two-layer MnGeTe3 | r²SCAN+rVV10 | out-of-plane interlayer stiffness: 46.4 GPa/nm | interlayer shear force constant per unit area: 9.3 GPa/nm | vdW gap between facing atomic planes: 3.288 angstrom